Simulation summary

Crystal  Space group  Functional  Result
CuIn5S8  F-43m  r2SCAN  electron Frohlich coupling 0.401; electron polaron binding 15 meV; electron polaron mass 0.14 m_e; mean longitudinal polar phonon 37 meV
IrSb3  Im-3  r2SCAN  electron Frohlich coupling 0.113; electron polaron binding 2.4 meV; electron polaron mass 0.15 m_e; hole Frohlich coupling 0.066; hole polaron binding 1.4 meV; hole polaron mass 0.052 m_e
CuPt-ordered Ga0.5Al0.5As  -  r2SCAN  electron Frohlich coupling 0.098; electron polaron binding 4.0 meV; electron polaron mass 0.094 m_e; hole Frohlich coupling 0.224; hole polaron binding 9.1 meV; hole polaron mass 0.45 m_e
Ca2ZrS4  Pbam  r2SCAN  electron Frohlich coupling 2.62; electron polaron binding 91 meV; hole Frohlich coupling 2.65; hole polaron binding 90 meV; mean longitudinal polar phonon 33 meV
In2S2Se2Zn  No. 5  r²SCAN+rVV10 and r²SCAN  electron Frohlich coupling 0.508; electron polaron binding 15 meV; electron polaron mass 0.19 m_e; hole Frohlich coupling 0.926; hole polaron binding 28 meV; mean longitudinal polar phonon 30 meV
As2BaGeO8  No. 12  r2SCAN  electron Frohlich coupling 2.70; electron polaron binding 135 meV; electron polaron mass 0.82 m_e; hole Frohlich coupling 6.81; mean longitudinal polar phonon 48 meV
CaB2C2  I4/mcm  r2SCAN  electron Frohlich coupling 0.339; electron polaron binding 26 meV; electron polaron mass 0.66 m_e; hole Frohlich coupling 0.340; hole polaron binding 26 meV; hole polaron mass 0.56 m_e
Y2O2Se  P63/mmc  r2SCAN  electron Frohlich coupling 1.57; electron polaron binding 87 meV; electron polaron mass 0.86 m_e; hole Frohlich coupling 1.97; hole polaron binding 110 meV; hole polaron mass 1.5 m_e
NaLa(CO3)2  Pmc21  r2SCAN  electron Frohlich coupling 10.4; hole Frohlich coupling 7.48; mean longitudinal polar phonon 53 meV
CsH5N2  No. 62  r2SCAN  electron Frohlich coupling 3.04; electron polaron binding 109 meV; electron polaron mass 0.79 m_e; mean longitudinal polar phonon 35 meV
B3Ba3BrO9Pb2  No. 20  r2SCAN  electron Frohlich coupling 6.53; hole Frohlich coupling 4.74; hole polaron binding 187 meV; hole polaron mass 4.4 m_e; mean longitudinal polar phonon 37 meV
NaCN2H  Pbcm  r2SCAN  electron Frohlich coupling 3.53; electron polaron binding 169 meV; electron polaron mass 1.6 m_e; hole Frohlich coupling 9.85; mean longitudinal polar phonon 45 meV
ordered Mg0.5Hg0.25Cd0.25S  No. 121  r2SCAN  electron Frohlich coupling 0.937; electron polaron binding 30 meV; electron polaron mass 0.26 m_e; hole Frohlich coupling 1.90; hole polaron binding 62 meV; hole polaron mass 1.4 m_e
Mg2Nb2O7  No. 2  r2SCAN  electron Frohlich coupling 6.58; hole Frohlich coupling 5.33; hole polaron binding 445 meV; mean longitudinal polar phonon 77 meV
CuLaSrTe3  No. 63  r²SCAN+rVV10 and r²SCAN  electron Frohlich coupling 1.52; electron polaron binding 27 meV; electron polaron mass 0.92 m_e; hole Frohlich coupling 1.45; hole polaron binding 26 meV; hole polaron mass 0.90 m_e
MgNaO6WY  No. 4  r2SCAN  electron Frohlich coupling 4.56; electron polaron binding 364 meV; mean longitudinal polar phonon 75 meV